W5Ti2 (C2/m) was studied in hybrid DFT (HSE06), where its volume of the unit cell equals 221.5 Å³ and its number of formula units Z equals 2.

Y3CuO6 (P-1) was studied in r2SCAN+U+rVV10, where its unit-cell volume (10 atoms) equals 127.6 Å³ and its volume per atom equals 12.76 Å³.

Within PET-OMat-S (machine-learned potential), Ir3PtAl4 (R-3m) is found to have a unit cell volume (hexagonal axes, 24 atoms) of 336.1 Å³ and a volume per atom of 14.00 Å³.

Within DFT (r2SCAN), Be12V (I4/mmm) is found to have a volume of the unit cell of 215.7 Å³ and a number of formula units Z of 2.

Within DFT (r2SCAN), GaNi2Ti (P4/mmm) is found to have a unit cell volume of 50.91 Å³ and a number of atoms in the cell of 4.

ReTiS2Te2 (P-6m2) was studied in PBE+D3(BJ), where its unit-cell volume (6 atoms) equals 120.2 Å³.

Ni2NbSi2 (I4/mmm) was studied in DFT (r2SCAN), where its unit cell volume (10 atoms) equals 127.6 Å³ and its volume per atom equals 12.76 Å³.

Within DFT-PBEsol, Al5Ga3As8 (Cm) is found to have a cell volume of 731.0 Å³, a number of formula units Z of 2 and a volume per atom of 22.84 Å³.

Cu6Rh (R-3m) was studied in DFT-PBEsol, where its volume of the conventional unit cell (hexagonal axes, Z = 3) equals 247.5 Å³.

Within DFT (r2SCAN), Al4Ba (I4/mmm) is found to have a unit cell volume (Z = 2) of 235.9 Å³.

Within BEEF-vdW, K2GeBr4 (C2/m) is found to have a volume of the unit cell of 479.0 Å³, a number of formula units Z of 2 and a volume per atom of 34.21 Å³.

zinc-blende SnGe was studied in DFT-PBE, where its unit cell volume equals 240.2 Å³ and its number of formula units Z equals 4.

CdMgTe2 (P-4m2) was studied in r2SCAN+rVV10, where its unit cell volume (4 atoms) equals 136.1 Å³.

Within r2SCAN+rVV10, Co3Li6I14 (P-1) is found to have a volume of the conventional unit cell (23 atoms) of 827.1 Å³.

B2 CuTi was studied in DFT (LDA), where its cell volume equals 26.99 Å³ and its number of formula units Z equals 1.

Nb2VN3 (P-6m2) was studied in DFT-PBEsol, where its unit-cell volume equals 59.56 Å³, its number of atoms in the cell equals 6 and its volume per atom equals 9.927 Å³.